Calculated properties

Task: estimate the DFT-r2SCAN result for Cd2UTcO8 [Cmmm].
Answer: total magnetic moment 0.00 μB/formula unit

Q: What does DFT-r2SCAN give for La4FeGa3O12 [P-1]?
A: The total magnetic moment is 0.00 μB per formula unit.

Q: What does DFT-PBEsol give for TiRhCoSn [F-43m] (remark: not the ground state)?
A: The total magnetic moment per formula unit is 1.78 μ_B.

Task: estimate the DFT-PBE result for yttrium nickel manganite [P-6m2] (remark: another spin order may be lower).
Answer: net moment per formula unit 3.77 μB

Task: estimate the DFT-r2SCAN result for Ag2BaPbSe4 [I222].
Answer: magnetic moment 0.00 μB per formula unit

Task: estimate the DFT (LDA) result for CoFe [P21/m].
Answer: magnetic moment 4.45 μB per formula unit

Q: What does DFT-r2SCAN give for Ta2IrPtGaGe [R3m]?
A: The total magnetic moment is 0.00 μB per formula unit.

Q: What does DFT-r2SCAN give for Mg3In2O6 [C2/m]?
A: The magnetic moment per formula unit is 0.00 μB.

Task: estimate the DFT-HSE06 result for TmAuMo2O8 [Pmmn] (remark: 4f moments left out).
Answer: magnetic moment 0.00 μB/formula unit

Task: estimate the r2SCAN+rVV10 result for SiTe3 [Pna21].
Answer: net moment per formula unit 0.00 μB

Q: What does r2SCAN+rVV10 give for Cs2K2HgS2 [P3m1]?
A: The M_tot is 0.00 μB per formula unit.

Q: What does r2SCAN+U give for CoThI5Br [P21]?
A: The magnetic moment is 0.00 μB per formula unit.

Q: What does revTPSS give for SrVF6 [R-3m] (remark: another spin order may be lower)?
A: The net moment is 1.00 μB/formula unit.

Task: estimate the r2SCAN+rVV10 result for CdAlGeAs3 [I-42d].
Answer: total magnetic moment 0.00 μB/formula unit

Q: What does r2SCAN+rVV10 give for LaDyO2Cl2 [Pmma] (remark: 4f moments left out)?
A: The total magnetic moment is 0.00 μB/formula unit.

Q: What does DFT-r2SCAN give for praseodymium monosilicide [Pnma] (remark: 4f moments left out)?
A: The magnetic moment per formula unit is 0.00 μB.

Q: What does DFT-r2SCAN give for La8Bi3Sb3 [C2]?
A: The magnetic moment is 4.19 μB/formula unit.

Task: estimate the r2SCAN+rVV10 result for Sr2Bi2S5 [P-3m1].
Answer: total spin moment per formula unit 0.00 μB

Q: What does r2SCAN+U give for NaFeMoO5 [P3m1]?
A: The total spin moment is 0.00 μB per formula unit.

Task: estimate the DFT-PBE result for ScCoSi2 [Pnma].
Answer: total magnetic moment per formula unit 0.00 μB

Q: What does DFT-HSE06 give for Rh5Co [P-3m1]?
A: The total magnetic moment is 3.60 μB per formula unit.

Q: What does DFT-HSE06 give for SrGeTeO6 [P312]?
A: The total spin moment is 0.00 μB/formula unit.

Q: What does DFT-PBE give for Ti3GaO6 [R3] (remark: another spin order may be lower)?
A: The total spin moment is 1.00 μB per formula unit.

Task: estimate the r2SCAN+rVV10 result for In2AlN3 [Cc].
Answer: magnetic moment per formula unit 0.00 μB